Compound & Space group & Method & Result \\
\hline
rubidium silver tungsten oxide (Rb7Ag3W2O8) & Cm & r²SCAN+rVV10 & unit cell volume 1150 Å³; number of formula units Z 2 \\
manganese chromium telluride (MnCr3Te8) & R-3m & r²SCAN+rVV10 & cell volume (hexagonal axes) 962.6 Å³; number of atoms in the cell 36; volume per atom 26.74 Å³ \\
Ca2CdBi2 intermetallic & Cmc21 & PET-OMat-S (machine-learned potential) & volume of the conventional unit cell (Z = 4) 640.1 Å³; volume per atom 32.00 Å³ \\
Nb3W13 intermetallic & Amm2 & DFT (r2SCAN) & unit cell volume (32 atoms) 519.4 Å³ \\
F2NaSe2 & C2/m & WC & volume of the conventional unit cell (10 atoms) 179.2 Å³; volume per atom 17.92 Å³ \\
strontium aluminum carbide (SrAl2C2) & P-3m1 & DFT (r2SCAN) & unit cell volume 70.62 Å³; number of formula units Z 1 \\
Mg2Hg2STe3 & Pm & DFT (PBEsol) & cell volume V (16 atoms) 500.0 Å³ \\
silver copper indium telluride (AgCuIn2Te4) & I-42m & r²SCAN+rVV10 & unit cell volume 504.5 Å³; number of atoms in the cell 16 \\
CHfNbSb & P-3m1 & PET-OMAD-S (machine-learned potential) & conventional cell volume 129.9 Å³; number of atoms in the cell 8 \\
Ti3Ir intermetallic & Cmcm & hybrid DFT (HSE06) & volume of the conventional unit cell 248.2 Å³; number of atoms in the cell 16 \\
titanium aluminum tin carbide (Ti6AlSnC2) & Fm-3m & DFT (r2SCAN) & cell volume V 591.9 Å³; number of formula units Z 4 \\
LiNiOS & R3m & RPBE & volume of the conventional unit cell (hexagonal axes, Z = 3) 145.0 Å³; volume per atom 12.08 Å³ \\